First-principles data

crystal & symmetry & case & method & result \\
\hline
body-centered cubic vanadium & - & - & BLYP & density of electronic states g(E) within roughly 0.4 eV on either side of the Fermi level 1.708 states/eV per atom \\
Mo3Ag & P2/m & neutral N interstitial, 24-atom cell & r2SCAN+SOC & density of electronic states g(E) within roughly 0.4 eV on either side of the Fermi level 0.635 states/eV per atom \\
LaSi₂ (lanthanum disilicide) & P4₁32 & - & PBEsol & density of electronic states g(E) within roughly 0.4 eV on either side of the Fermi level 0.689 states/eV per atom \\
HfNb₃C₄ & Pm3̄m & - & PBEsol & density of electronic states g(E) within roughly 0.4 eV on either side of the Fermi level 0.333 states/eV per atom; VRH shear modulus G 213.2 GPa; Hill-averaged Young's modulus 518.6 GPa; highest Gamma-point phonon wavenumber of the calculated cell 649.1 cm^-1; mixing energy relative to HfC and NbC in the Fm3̄m structure 2.425 meV atom⁻¹; ν (Hill average) 0.216 \\